According to r2SCAN+U, MnV3O9 (C2/c) has a first-neighbor distance r(V–O) of 1.63 angstrom and a first-neighbor distance r(Mn–O) of 1.91 angstrom. According to DFT (PBEsol), Sr2OsC2 (Pnma) has a calculated density of 6.54 g/cc, a formation energy with respect to competing phases of 85 meV atom⁻¹ and a density of states at the Fermi level of 0.34 per eV per atom. At the r2SCAN+rVV10 level, SOBr2 (Pca21) shows a hull distance of 0.0 meV atom⁻¹, a cohesive energy per atom of 2.66 eV atom⁻¹ and a calculated density of 3.34 g/cc. According to r2SCAN on a learned potential's paths, Ge hopping between interstitial positions in CuAl2-type FeGe2 (path: the easiest) has a migration barrier of 0.06 eV. At the r2SCAN shifted to the HSE06 gap level, BaCuOsO6 (C2) shows a calculated offset of the absorption onset above the band gap of 0.00 eV, a direct absorption onset at α = 10 μm⁻¹ of 1.51 eV, a 589 nm absorption coefficient due to k-conserving transitions of 11 per μm and an ideal solar cell efficiency for a 0.5 μm thick absorber with direct absorption only of 33.6 %. At the r2SCAN meta-GGA level, CaAu2Zn3 (C2/m) shows an average partial charge on calcium by Bader partitioning of 1.47 e, an average partial charge on gold by Bader partitioning of -1.15 e and an average partial charge on zinc by Bader partitioning of 0.28 e. According to r2SCAN+rVV10 with HSE06 band edges, Pb vacancy in Na2PbI4 (Cmmm) has a (2-/-) charge transition level above the VBM of 1.34 eV and a (2-/-) charge transition level below the CBM of 2.23 eV. At the PET-OMat-S (machine-learned potential) level, Ni3TeO6-type ScSbMn2O6 (remark: not the ground state) shows a volume of 12.0 Å³ per atom. According to r2SCAN+rVV10, Fr2NaSb (P63/mmc) has a density-of-states mass of conduction electrons of 0.14 m0, a conduction band effective density of states Nc at 300 K of 1.3e+18 per cm³, an energy difference between the first and second conduction bands of 1.53 eV, a hole effective mass of 3.2 m0, a density of states effective mass of holes of 7.3 m0 and a NV (300 K) of 5e+20 per cm³. At the r2SCAN meta-GGA level, PdSi2P3 (Imm2) shows a B0 of 109 GPa. According to r2SCAN+rVV10, amorphous Si60B40 oxynitride with 48% N (remark: a learned potential made the glass) has a longitudinal sound velocity vl of 7.77 km/s and a transverse acoustic velocity of 4.47 km/s. At the HSE06 hybrid DFT level, a vacancy of O next to a vacancy of Ti in rutile TiO2 (P42/mnm) (remark: sensitive to the host's soft mode; the host may rearrange around v_O–v_Ti(+1); the host may rearrange around v_O–v_Ti(0)) shows a metastable (0/+) charge transition level above the VBM of 1.59 eV and a metastable (0/+) charge transition level below the CBM of 1.79 eV. According to r2SCAN+rVV10 with HSE06 band edges, a La_W center in 2H-WS2 has a N_unpaired (q = -2) of 1. At the r2SCAN+D3(BJ) level, InGaAl3P5 (R3m) (remark: doubtful: it includes the strain energy of another functional's geometry) shows a formation energy per atom of -0.59 eV atom⁻¹. According to BLYP, Ca2PtAuP2 (Amm2) has an electronic density of states near the Fermi level (within about 0.4 eV) of 0.303 states/eV per atom. According to r2SCAN meta-GGA, Co4Ge5 (P-4c2) (no spin) has a calculated density of 8.07 g/cc, a cohesive energy per atom of 4.28 eV atom⁻¹ and a density of states at the Fermi level of 0.082 per eV per atom. At the DFT-LDA level, Al3Se2 (R-3m) shows an electronic density of states near the Fermi level (within about 0.2 eV) of 0.322 states/eV per atom. At the HSE06 hybrid DFT level, Sr2ThLi2Se5 (C2/m) shows a volume of 26.2 Å³ per atom. At the r2SCAN + SOC level, RbMgInF6 (Imma) shows a VB spin splitting of 0.00 meV, a valence-band spin-splitting coefficient α of 0.00 eV Å, a spin splitting of the conduction band of 0.00 meV and a SOC-induced spin-splitting parameter α (conduction band) of 0.00 eV Å. According to PET-OMAD-S (machine-learned potential), Cu2CdIn2Se3S2 (Cm) has a G_VRH of 20.76 GPa, a VRH-averaged elastic modulus E of 56.00 GPa, a Poisson's ratio (Voigt–Reuss–Hill average) of 0.349, a vL (polycrystal) of 4.043 km/s, a transverse acoustic velocity vT in polycrystalline form of 1.948 km/s and a ΘD (elastic) of 228.0 K. At the r2SCAN meta-GGA level, SrZn2AlSn (I4mm) shows an interband contribution to ε2 at 0.5 eV of 17, an interband contribution to ε2 at 0.75 eV of 35, an interband contribution to ε2 at 1 eV of 20, an interband contribution to ε2 at 1.25 eV of 21, an interband contribution to ε2 at 1.5 eV of 21 and an interband contribution to ε2 at 2 eV of 24. According to r2SCAN meta-GGA, Ti3SiC2 on a CdSe(000-1) substrate has an interface energy of -1.34 J m-2. At the HSE06 hybrid DFT level, Ac2MnFeO6 (Cmmm) shows a largest unsigned sphere-projected magnetic moment among iron sites of 3.94 μB and a largest unsigned sphere-projected magnetic moment among manganese sites of 3.27 μB. According to HSE06 + SOC, Al2Te5 (C2/m) has a Seebeck coefficient along the most conductive principal axis at 900 K without doping of -200 μV/K, a S (undoped, second-best conducting axis, 900 K) of -87 μV/K and a Seebeck coeff. (intrinsic, 3rd most conductive direction, 900 K) of -142 μV/K.